Simulation summary

Compound; Symmetry; Functional; Magnetic moment per formula unit [μB]
hexagonal Ag3Ga2P3; No. 173; r2SCAN+rVV10; 0.00